compound, symmetry, theory, remark, result
MgWO4·H2O, #15, DFT-r2SCAN, -, stabilization energy due to electron self-trapping 1.22 eV; electron polaron level depth (E_CBM − ε_pol) 2.77 eV; W-centered electron polaron level depth 2.77 eV
mercury uranium oxide HgUO4, #65, r²SCAN+rVV10, -, stabilization energy due to electron self-trapping 0.49 eV; electron polaron level depth (E_CBM − ε_pol) 1.06 eV
LiAgAu2Ti2O6, Cmcm, DFT-r2SCAN, no self-trapped carrier was found, stabilization energy due to electron self-trapping 0.00 eV
russellite bismuth tungsten oxide, -, DFT-r2SCAN, -, stabilization energy due to electron self-trapping 0.18 eV; electron polaron level depth (E_CBM − ε_pol) 0.92 eV